We ran r2SCAN on intermetallic Zr₂Bi (space group I4/mmm, no. 139) and found that its mean Bader charge (Zr) is 0.85 e and its mean Bader charge (Bi) is -1.71 e.
When Hf₂P (hafnium phosphide) (space group Pnnm, no. 58) is calculated with r2SCAN, the mean Bader charge (Hf) is 0.98 e and the mean Bader charge (P) is -1.96 e.
When CsAuSeS2 (space group C2/c) is calculated with r2SCAN+rVV10, the mean Bader charge (Cs) is 0.83 e, the mean Bader charge (Au) is 0.05 e, the mean Bader charge (Se) is 0.07 e and the mean Bader charge (S) is -0.47 e.
When intermetallic Pu₃Al (space group Pm-3m, no. 221) is calculated with r2SCAN, the mean Bader charge (Pu) is 0.33 e and the mean Bader charge (Al) is -0.98 e.
When intermetallic HfRhCuGa (space group F-43m, no. 216) is calculated with r2SCAN, the mean Bader charge (Hf) is 1.65 e, the mean Bader charge (Rh) is -1.35 e, the mean Bader charge (Cu) is -0.39 e and the mean Bader charge (Ga) is 0.08 e.
We ran r2SCAN+rVV10 on NaInThBr₆ (sodium indium thorium bromide) (space group P-31c, no. 163) and found that its mean Bader charge (Na) is 0.87 e, its mean Bader charge (In) is 0.79 e, its mean Bader charge (Th) is 2.46 e and its mean Bader charge (Br) is -0.69 e.
When Sr4PtI4 (space group C2/m) is calculated with r2SCAN+rVV10, the mean Bader charge (Sr) is 1.42 e, the mean Bader charge (Pt) is -2.34 e and the mean Bader charge (I) is -0.83 e.
We ran r2SCAN+rVV10 on SiAs₂Te₄ (space group R-3m, no. 166) and found that its mean Bader charge (Si) is 0.44 e, its mean Bader charge (As) is 0.16 e and its mean Bader charge (Te) is -0.19 e.